Task: estimate the r²SCAN+rVV10 result for AgBi5S8 in F-43m.
Answer: bulk over shear modulus 7.14, longitudinal sound speed 3.37 km/s, transverse sound speed 1.16 km/s, mean sound speed 1.32 km/s, Debye temperature 130 K and minimum lattice thermal conductivity 0.35 W/(m K)